DFT results

With HSE, we obtain for ZrPdSi in Pnma a theoretical VBM–CBM gap of 0.00 eV.
With GGA-PBEsol, we obtain for tetragonal H6NiV2 in I4/mmm a density of 5.22 g/cc, an energy relative to the most stable decomposition products of 65 meV/atom and a density of states at the Fermi energy of 0.58 per eV per atom.
With r2SCAN with HSE06 band edges, we obtain for a hydrogen interstitial defect in olivine-type Ca2S4Si a (+/-) defect level above the top of the valence band of 2.32 eV and a (+/-) defect level below the bottom of the conduction band of 1.93 eV.
With r²SCAN, we obtain for Ta4MnCo in I422 a mean combined spin moment of each Mn atom and the polarization it induces of 1.56 Bohr magnetons and a mean combined spin moment of each Co atom and the polarization it induces of 0.34 Bohr magnetons.
Calculations on orthorhombic NPtScTi2 in Cmcm with r²SCAN yield a density of 7.99 g/cc, an energy relative to the most stable decomposition products of 148 meV/atom, an E_coh of 6.06 eV/atom and a density of states at the Fermi energy of 0.55 per eV per atom.
Calculations on tetragonal AgBrPbS in P4/nmm with r²SCAN yield a N(E) within ~0.2 eV of E_F of 0.141 states/eV per atom.
Calculations on HfZr2Fe6Al3 in Immm with MACE-MPA-0 (machine-learned potential) yield a volume of 14.0 Å³ per atom.
Calculations on Ca3TeS2 in P-3m1 with r2SCAN+rVV10 yield a principal component of the electric field gradient at the tellurium site of 9.15 ×10²¹ V/m², a η_Q(Te) of 0.00, a principal component of the electric field gradient at the sulfur site of -1.08 ×10²¹ V/m², a η_Q(S) of 0.00, a size of the S NMR quadrupolar coupling C_Q of 1.81 MHz and a highest S NQR frequency of 0.907 MHz.
Calculations on CaCu(AsO4)(OH) in P212121 with r2SCAN+U yield a highest spin moment in any atom-centred sphere of 0.73 Bohr magnetons, an average spin splitting within 1 eV below the valence band maximum of 0.023 eV and an average spin splitting within 1 eV above the conduction band minimum of 0.001 eV.
With r2SCAN+rVV10, we obtain for monoclinic Ba6SeTe5 in C2/m an avg. Bader charge (Ba) of 1.42 e, an avg. Bader charge (Te) of -1.41 e and an avg. Bader charge (Se) of -1.46 e.
Experimentally, CaMoO3 (Pnma) has a formation enthalpy of -1238 kJ/mol. Calculations on CaMoO3 in Cmcm with r2SCAN+U yield an enthalpy of formation of -2.37 eV/atom.
Calculations on orthorhombic AuPtRhTi in Pmmm with MS-B86bl yield a ⟨v_F⟩ of 3.115 10⁵ m/s.
With HSE, we obtain for the AlGaAs2(100) [zincblende (110)]/cubic CdS(110) interface (remark: not checked against measurements) a valence band step from CdS to AlGaAs2 of 1.26 eV and a conduction band step from CdS to AlGaAs2 of 0.92 eV.
Calculations on tetragonal AlBCu2Se4 in I-4 with r²SCAN yield an average volume of copper atoms by Bader partitioning of 14.9 Å^3, an average volume of aluminum atoms by Bader partitioning of 6.3 Å^3, an average volume of boron atoms by Bader partitioning of 7.1 Å^3 and an average volume of selenium atoms by Bader partitioning of 27.6 Å^3.
With GGA-PBEsol, we obtain for RbSiO in I4/mmm an enthalpy of formation of -0.96 eV/atom.
With r²SCAN, we obtain for monoclinic B2O5Th in C2/c (at 300 kelvin) a median group speed of heat-conducting phonon modes of 3.6 km s⁻¹ and a median τ_ph (heat carriers) of 4.7 ps.